Ge2 In6 O9 Pt1 [Fm-3m] by r2SCAN shifted to the HSE06 gap -> direct contribution to the absorption coefficient at 589 nm 0.00 per μm, ideal PCE at 0.5 μm absorber thickness (direct transitions only) 9.2 %
Fr2 Hg1 Se1 [Fm-3m] by r2SCAN+rVV10 shifted to the HSE06 gap -> direct contribution to the absorption coefficient at 589 nm 0.00 per μm, ideal PCE at 0.5 μm absorber thickness (direct transitions only) 11.4 %